Simulation summary

UAlGe2 [P4/mmm] by r²SCAN -> net magnetic moment 0.00 μB/formula unit
Al₉Mn₂Y [P6/mmm, hexagonal] by r²SCAN -> net magnetic moment 0.33 μB/formula unit
Fe₂GeN₄ [Fd3̄m, cubic] by optB88-vdW (remark: another spin order may be lower) -> net magnetic moment 4.05 μB/formula unit
CdPd₂Dy₅ [I4/mcm, tetragonal] by r²SCAN (remark: 4f moments left out; the magnetic order is undecided) -> net magnetic moment 0.57 μB/formula unit